Simulation summary

SCAN+rVV10 run on Au2SiS3 (Cmc21) finished: unit cell volume = 538.7 Å³, number of formula units Z = 4
r2SCAN run on TiTa3C4 (Pm-3m) finished: cell volume V (8 atoms) = 87.28 Å³
r2SCAN run on Ti5Si4 (P4_12_12) finished: unit-cell volume (Z = 4) = 543.2 Å³
HSE06 run on Zr2PdSb3 (P-4m2) finished: unit-cell volume = 133.3 Å³, number of formula units Z = 1